Ca4MgSi2N6 [Fddd], negative charge carriers (e⁻) / r2SCAN with spin–orbit coupling / highest power factor over relaxation time (300 K) 12 ×10¹⁰ W/(m K² s) / highest power factor over relaxation time (600 K) 29 ×10¹⁰ W/(m K² s) / highest power factor over relaxation time (900 K) 39 ×10¹⁰ W/(m K² s)
TiSn7O16 [Immm], hole transport / r2SCAN with spin–orbit coupling / highest power factor over relaxation time (300 K) 5.0 ×10¹⁰ W/(m K² s) / highest power factor over relaxation time (600 K) 12 ×10¹⁰ W/(m K² s) / highest power factor over relaxation time (900 K) 17 ×10¹⁰ W/(m K² s)
BiIrSe [P213], negative charge carriers (e⁻) / HSE06 with spin–orbit coupling / highest power factor over relaxation time (300 K) 17 ×10¹⁰ W/(m K² s) / highest power factor over relaxation time (600 K) 50 ×10¹⁰ W/(m K² s) / highest power factor over relaxation time (900 K) 82 ×10¹⁰ W/(m K² s)
Sr2AgCuSe2F2 [P-4m2], negative charge carriers (e⁻) / r2SCAN with spin–orbit coupling / highest power factor over relaxation time (300 K) 2.2 ×10¹⁰ W/(m K² s) / highest power factor over relaxation time (600 K) 6.0 ×10¹⁰ W/(m K² s) / highest power factor over relaxation time (900 K) 10 ×10¹⁰ W/(m K² s)
BaScS2F [P4/mmm], holes / r2SCAN with spin–orbit coupling / highest power factor over relaxation time (300 K) 5.3 ×10¹⁰ W/(m K² s) / highest power factor over relaxation time (600 K) 22 ×10¹⁰ W/(m K² s) / highest power factor over relaxation time (900 K) 46 ×10¹⁰ W/(m K² s)
ordered SnTe0.2Se0.8 [C2/m], negative charge carriers (e⁻) / r2SCAN with spin–orbit coupling (remark: The undoped crystal's own electrons and holes change the coefficient by 10 μV/K or more up to 10¹⁸ per cm³ at 300 K, up to 10¹⁹ at 600 K and up to 10²⁰ at 900 K, and the second set's often at heavier doping and lower temperature too. Those values hang on the gap, and on giving electrons and holes the same relaxation time. r2SCAN usually makes a gap too narrow. HSE06 gives these bands a gap of 0.14 eV) / highest power factor over relaxation time (300 K) 25 ×10¹⁰ W/(m K² s) / highest power factor over relaxation time (600 K) 51 ×10¹⁰ W/(m K² s) / highest power factor over relaxation time (900 K) 77 ×10¹⁰ W/(m K² s)
enargite-type Cu3SbS4, negative charge carriers (e⁻) / r2SCAN with spin–orbit coupling (remark: The undoped crystal's own electrons and holes change the coefficient by 10 μV/K or more up to 10¹⁹ per cm³ at 300 K, up to 10²⁰ at 600 K and up to 10²¹ at 900 K, and the second set's often at heavier doping and lower temperature too. Those values hang on the gap, and on giving electrons and holes the same relaxation time. r2SCAN usually makes a gap too narrow. HSE06 gives these bands a gap of 0.49 eV) / highest power factor over relaxation time (300 K) 11 ×10¹⁰ W/(m K² s) / highest power factor over relaxation time (600 K) 22 ×10¹⁰ W/(m K² s) / highest power factor over relaxation time (900 K) 22 ×10¹⁰ W/(m K² s)
CaBi2 [Cmcm], negative charge carriers (e⁻) / r2SCAN with spin–orbit coupling (remark: The undoped crystal's own electrons and holes change the coefficient by 10 μV/K or more up to 10²¹ per cm³ at 300 K, up to 10²¹ at 600 K and up to 10²¹ at 900 K, and the second set's often at heavier doping and lower temperature too. Those values hang on the overlap, and on giving electrons and holes the same relaxation time. r2SCAN can close a real gap) / highest power factor over relaxation time (300 K) 8.8 ×10¹⁰ W/(m K² s) / highest power factor over relaxation time (600 K) 21 ×10¹⁰ W/(m K² s) / highest power factor over relaxation time (900 K) 27 ×10¹⁰ W/(m K² s)
MgAlO(PO4) [P21/c], negative charge carriers (e⁻) / HSE06 with spin–orbit coupling / highest power factor over relaxation time (300 K) 2.9 ×10¹⁰ W/(m K² s) / highest power factor over relaxation time (600 K) 8.1 ×10¹⁰ W/(m K² s) / highest power factor over relaxation time (900 K) 15 ×10¹⁰ W/(m K² s)
paraelectric LN [R-3c], negative charge carriers (e⁻) / r2SCAN with spin–orbit coupling / highest power factor over relaxation time (300 K) 34 ×10¹⁰ W/(m K² s) / highest power factor over relaxation time (600 K) 77 ×10¹⁰ W/(m K² s) / highest power factor over relaxation time (900 K) 120 ×10¹⁰ W/(m K² s)
AgBiCr2O8 [I-4], negative charge carriers (e⁻) / r2SCAN with spin–orbit coupling (remark: The undoped crystal's own electrons and holes change the coefficient by 10 μV/K or more up to 10¹⁸ per cm³ at 900 K, and the second set's often at heavier doping and lower temperature too. Those values hang on the gap, and on giving electrons and holes the same relaxation time. r2SCAN usually makes a gap too narrow. HSE06 gives these bands a gap of 2.28 eV) / highest power factor over relaxation time (300 K) 18 ×10¹⁰ W/(m K² s) / highest power factor over relaxation time (600 K) 30 ×10¹⁰ W/(m K² s) / highest power factor over relaxation time (900 K) 34 ×10¹⁰ W/(m K² s)
Al2SiSe [I-42d], holes / HSE06 with spin–orbit coupling / highest power factor over relaxation time (300 K) 29 ×10¹⁰ W/(m K² s) / highest power factor over relaxation time (600 K) 65 ×10¹⁰ W/(m K² s) / highest power factor over relaxation time (900 K) 89 ×10¹⁰ W/(m K² s)
Pb2O3 [Cmcm], electrons / HSE06 with spin–orbit coupling / highest power factor over relaxation time (300 K) 2.8 ×10¹⁰ W/(m K² s) / highest power factor over relaxation time (600 K) 7.4 ×10¹⁰ W/(m K² s) / highest power factor over relaxation time (900 K) 13 ×10¹⁰ W/(m K² s)
indium oxybromide (InOBr) [Pmmn], hole transport / r2SCAN with spin–orbit coupling / highest power factor over relaxation time (300 K) 25 ×10¹⁰ W/(m K² s) / highest power factor over relaxation time (600 K) 48 ×10¹⁰ W/(m K² s) / highest power factor over relaxation time (900 K) 57 ×10¹⁰ W/(m K² s)
SrZrTeO6 [P-31c], negative charge carriers (e⁻) / HSE06 with spin–orbit coupling / highest power factor over relaxation time (300 K) 6.7 ×10¹⁰ W/(m K² s) / highest power factor over relaxation time (600 K) 17 ×10¹⁰ W/(m K² s) / highest power factor over relaxation time (900 K) 24 ×10¹⁰ W/(m K² s)
LiHC2O2 [P-1], negative charge carriers (e⁻) / r2SCAN with spin–orbit coupling / highest power factor over relaxation time (300 K) 12 ×10¹⁰ W/(m K² s) / highest power factor over relaxation time (600 K) 18 ×10¹⁰ W/(m K² s) / highest power factor over relaxation time (900 K) 16 ×10¹⁰ W/(m K² s)